With VASP (PBEsol with hybrid band edges), we obtain for WS2, doped with 10^20.56 cm⁻³ Nb, grown at 650 °C with anion share 0.8 (remark: an upper limit) a log10 of the compensating charge concentration in cm⁻³ of 12. Calculations on tetragonal HfSiC2 (P-4m2) (-2% axial strain in the [100] direction) with LDA yield an atomic volume of 12.6 Å³ per atom. Calculations on monoclinic Co-Cu-Al compound CoCuAl5 (Cm) with r²SCAN yield a near-Fermi-level density of states (DOS, window half-width ≈ 0.2 eV) of 0.411 states/eV per atom. When MnO (Fm-3m) is measured, the density is 5.39 g/cm³ (single crystal, 298 K). With r2SCAN+U, we obtain for hexagonal manganese(II) oxide (P-6m2) a ρ_calc of 5.35 g/cc and a decomposition energy ΔE_d (compound minus competing phases) of 73 meV atom⁻¹.